Computed values

| Crystal | Space group | Case | Functional | Remark | Result | measured |
|---|---|---|---|---|---|---|
| CaPd2Ag | P4/mmm | - | DFT-r2SCAN | - | ε_2^inter(0.5 eV) 0.00; ε_2^inter(0.75 eV) 0.04; ε_2^inter(1 eV) 7.5; ε_2^inter(1.25 eV) 14; ε_2^inter(1.5 eV) 24; ε_2^inter(2 eV) 14 | - |
| C13H10Br2FNO | P-1 | - | r2SCAN+rVV10 shifted to the HSE06 gap | - | n(589 nm) at 37° from the a axis 1.78; refractive index n for 589 nm light polarised at 20° to the c axis 1.89; refractive index n at 7° from [010] (λ = 589 nm) 2.04 | - |
| Ca2Pt2Ga | C2/c | - | DFT-r2SCAN | - | mean net atomic charge of Ca from Bader analysis 1.39 e; mean net atomic charge of Pt from Bader analysis -1.41 e; mean net atomic charge of Ga from Bader analysis 0.04 e | - |
| amorphous Sn0.75W0.15In0.1O2.1 | - | - | r2SCAN+rVV10 | a learned potential made the glass; this method failed its lab check; its conductivities tend to be low | harmonic (Allen-Feldman) thermal conductivity at 100 K 0.403 W m⁻¹ K⁻¹; harmonic (Allen-Feldman) thermal conductivity at 150 K 0.538 W m⁻¹ K⁻¹; harmonic (Allen-Feldman) thermal conductivity at 200 K 0.633 W m⁻¹ K⁻¹; harmonic (Allen-Feldman) thermal conductivity at 250 K 0.700 W m⁻¹ K⁻¹; harmonic (Allen-Feldman) thermal conductivity at 400 K 0.807 W m⁻¹ K⁻¹; harmonic (Allen-Feldman) thermal conductivity at 500 K 0.840 W m⁻¹ K⁻¹ | - |
| cadmoselite (CdSe) | - | ε = +1.5% along [11-20], all other strain components zero | DFT-r2SCAN | - | calculated VBM–CBM gap 1.06 eV | unstrained CdSe (hexagonal, P63mc): band gap 1.74 eV |
| SrB12H12 | P31c | - | DFT-r2SCAN | - | EFG tensor eigenvalue V_zz for Sr -2.08 ×10²¹ V/m²; asymmetry parameter of the electric field gradient at Sr 0.00; Sr quadrupolar coupling constant C_Q (absolute value) 15.4 MHz; highest nuclear quadrupole resonance frequency of strontium 2.56 MHz | - |
| Rb3TaTe2Se2 | Fmm2 | - | r2SCAN+rVV10 | - | splitting of the top two valence bands 0.10 eV | - |
| PbMnIn2I6 | R3 | - | DFT-HSE06 | - | maximum magnitude of the atomic-sphere moment μ(Mn) 4.61 μ_B | - |